With DFT-PBEsol, we obtain for GaAl2PAs2 [#71] a conventional cell volume (Z = 2) of 210.8 Å³.
With DFT-r2SCAN, we obtain for Mn2AlB2 MAB phase a volume of the conventional unit cell of 88.95 Å³ and a number of atoms in the cell of 10.
With r²SCAN+rVV10, we obtain for CuZnAuSnSe4 [I-4] a volume of the conventional unit cell (16 atoms) of 385.6 Å³.
With vdW-DF-cx, we obtain for Au3Bi3In2Sn [#156] a unit cell volume of 241.1 Å³ and a number of formula units Z of 1.